Simulation summary

ordered Sn0.5Ge0.5Se (P4/mmm)
functional: SCAN
conventional cell volume (4 atoms): 98.72 Å³

In2MgSrZn2 (P-3m1)
functional: r²SCAN+SOC
unit cell volume (Z = 1): 142.0 Å³

Ag3Ca2InZn4 (P-4m2)
functional: r²SCAN
volume of the conventional unit cell (10 atoms): 207.0 Å³

ordered Ba0.5Ca0.5O (P63/mmc)
functional: r²SCAN
volume of the unit cell (8 atoms): 135.4 Å³

C3TaTi2 (P-3m1)
functional: r²SCAN
conventional cell volume: 62.94 Å³
number of atoms in the cell: 6
volume per atom: 10.49 Å³

O4W2Zn (Fd-3m)
functional: PET-MAD-S 1.6 (machine-learned potential)
unit cell volume: 621.9 Å³
number of formula units Z: 8

CGeSi (P3m1)
functional: GGA-PBEsol
volume of the conventional unit cell: 82.12 Å³
number of atoms in the cell: 6

Ir2NiO6 (P321)
functional: r²SCAN+U
unit cell volume (27 atoms): 272.4 Å³

CdMn2SnO6 (R3)
functional: r²SCAN
unit-cell volume (hexagonal axes): 342.0 Å³
number of atoms in the cell: 30

YIn5N6 (C2/m)
functional: GGA-PBE
conventional cell volume: 320.2 Å³
number of atoms in the cell: 24

GaSnAsO6 (P312)
functional: r²SCAN
unit cell volume: 91.71 Å³
number of formula units Z: 1

K2O3Sn2 (R32)
functional: r²SCAN+rVV10
volume of the conventional unit cell (hexagonal axes): 435.1 Å³
number of atoms in the cell: 21

body-centered cubic Nb
functional: GGA-PBEsol
unit cell volume: 34.94 Å³
number of atoms in the cell: 2

CdMgPo2 (R3m)
functional: r²SCAN
cell volume V (hexagonal axes): 450.7 Å³
number of formula units Z: 3

IrMo2Rh (P4/mmm)
functional: HSE
unit-cell volume: 57.50 Å³
number of formula units Z: 1
volume per atom: 14.38 Å³

CuNd2O6Ti (P21/c)
functional: r²SCAN
unit cell volume (20 atoms): 240.6 Å³
volume per atom: 12.03 Å³

CN4Th2 (Cmce)
functional: r²SCAN
volume of the unit cell (28 atoms): 410.5 Å³

AlInGa6N8 (P1)
functional: GFN1-xTB (tight binding)
volume of the unit cell: 213.4 Å³
number of formula units Z: 1

Ba4Sr9Ca2 (P-1)
functional: r²SCAN
unit cell volume: 1685 Å³
number of formula units Z: 2
volume per atom: 56.17 Å³

Ir3Te6Se2 (R-3)
functional: r²SCAN
unit-cell volume (hexagonal axes): 775.2 Å³
number of formula units Z: 3
volume per atom: 23.49 Å³

MnNbO3 (R3c)
functional: PBE+U
cell volume (hexagonal axes, 30 atoms): 363.6 Å³

AlAsGa2In2P4 (Cm)
functional: HSE
cell volume V: 456.5 Å³
number of atoms in the cell: 20
volume per atom: 22.82 Å³

YSAG (Al3O12Sc2Y3)
functional: rVV10
cell volume: 1930 Å³
number of formula units Z: 8

LiNZn (P63/mmc)
functional: r²SCAN
cell volume: 65.16 Å³
number of formula units Z: 2

Al2NbTi (Amm2)
functional: GGA-PBEsol
cell volume V (Z = 6): 385.6 Å³

Bi2BrI (C2/m)
functional: r²SCAN+rVV10
conventional cell volume: 584.8 Å³
number of formula units Z: 4

BaMgPt2Zn (I-4m2)
functional: HSE
volume of the unit cell (10 atoms): 219.0 Å³

Ag2Co4NiPt (P4/mmm)
functional: PET-OMat-S (machine-learned potential)
volume of the conventional unit cell (Z = 2): 214.1 Å³

LaNi4Sn2 (I4/mcm)
functional: r²SCAN
conventional cell volume: 468.7 Å³
number of formula units Z: 4
volume per atom: 16.74 Å³

Fe6GeSi3Sn2 (P-6m2)
functional: PET-OMat-S (machine-learned potential)
volume of the conventional unit cell: 173.5 Å³
number of atoms in the cell: 12

MnMo2W (F-43m)
functional: MACE-MPA-0 (machine-learned potential)
volume of the conventional unit cell: 238.7 Å³
number of formula units Z: 4
volume per atom: 14.92 Å³

TiTa2Mo (P4/mmm)
functional: GGA-PBEsol
cell volume V: 66.77 Å³
number of atoms in the cell: 4